- Ta4GeSiN2 (No. 187): SCAN DOS near E_F (about ±0.2 eV) 0.397 states/eV per atom
- WRuIr2 (Cmcm): HSE06 DOS near E_F (about ±0.2 eV) 0.314 states/eV per atom